DFT results

formula	symmetry	functional	result
MgAu2Bi	P4/mmm, No. 123	r2SCAN	shear modulus G 18.4 GPa; tensile modulus 51.5 GPa; Poisson ratio (ν) 0.40; D_calc 12.5 g cm⁻³; B 83.7 GPa; A^U 0.62
Cu10Hg3Zn2Sn5S20	C2, No. 5	r2SCAN	shear modulus G 27.2 GPa; tensile modulus 72.7 GPa; Poisson ratio (ν) 0.34; D_calc 5.22 g cm⁻³; B 73.6 GPa; A^U 0.91
YSiTe3	R-3, No. 148	r²SCAN+rVV10	shear modulus G 15 GPa; tensile modulus 38 GPa
Ba4Be4Si19	R3c, No. 161	r2SCAN	shear modulus G 59 GPa; tensile modulus 141 GPa
natisite-type lithium vanadyl silicate	-	r²SCAN+U	shear modulus G 68 GPa; tensile modulus 169 GPa
LiBa4Lu3H6O6	Im-3m, No. 229	r2SCAN	shear modulus G 56 GPa; tensile modulus 139 GPa
W3CoB3	Cmcm, No. 63	r2SCAN	shear modulus G 223 GPa; tensile modulus 554 GPa
Mo2Te3Se	P3m1, No. 156	r²SCAN+rVV10	shear modulus G 31.1 GPa; tensile modulus 74.9 GPa; Poisson ratio (ν) 0.21; D_calc 7.44 g cm⁻³; B 35.3 GPa; A^U 2.2